Calculated properties

According to optB88-vdW, trigonal TiPtS4 (P-3m1) has a unit cell volume (Z = 1) of 117.1 Å³.

At the LDA level, hexagonal Ti2RhPtAl2 (P-6m2) shows a unit cell volume (6 atoms) of 86.07 Å³ and a volume per atom of 14.35 Å³.

At the OFR2 level, Cu3PS4 (Pmn21) shows a cell volume of 271.2 Å³ and a number of formula units Z of 2.

According to PBEsol, Cr3FeAs4 (P2/m) has a unit cell volume of 119.2 Å³ and a number of formula units Z of 1.

At the LDA level, hexagonal boron arsenide (BAs) (P-6m2) shows a conventional cell volume of 70.38 Å³ and a number of atoms in the cell of 4.

According to PET-OMAD-S (machine-learned potential), tetragonal SnV2CGe2 (I-4m2) (remark: doubtful: it relaxed to a cell whose proportions differ from the given one's by over 8%) has a unit-cell volume of 208.8 Å³ and a number of formula units Z of 2.

At the PBE level, trigonal GaAl2N3 (P3m1) shows a unit cell volume (Z = 1) of 66.23 Å³.

At the PET-OMat-S (machine-learned potential) level, CsCl-type AuLi (Pm-3m) shows a cell volume (2 atoms) of 30.49 Å³.

According to r²SCAN, Cd2Hg3Zn3S8 (P3m1) has a unit cell volume of 373.3 Å³ and a number of formula units Z of 1.

According to optB88-vdW, 1T-platinum disulfide has a unit-cell volume (3 atoms) of 57.41 Å³ and a volume per atom of 19.14 Å³.

According to r2SCAN+rVV10, tetragonal Na2CaHg (P4mm) has a unit cell volume (Z = 3) of 377.3 Å³ and a volume per atom of 31.44 Å³.

At the PBEsol level, cubic zirconium monoarsenide (ZrAs) (Fm-3m) shows a conventional cell volume (Z = 4) of 158.2 Å³.

According to r²SCAN, cubic Nb2MoPt (Fm-3m) has a cell volume V of 267.2 Å³ and a number of atoms in the cell of 16.

At the PBEsol level, orthorhombic TiNb2Mo (Immm) shows a cell volume V (8 atoms) of 132.3 Å³.

At the r²SCAN level, Cm4Se7S (P1) shows a cell volume V (12 atoms) of 287.3 Å³ and a volume per atom of 23.94 Å³.

At the LDA level, orthorhombic In2Al2As3Bi (Amm2) shows a cell volume V (16 atoms) of 429.3 Å³ and a volume per atom of 26.83 Å³.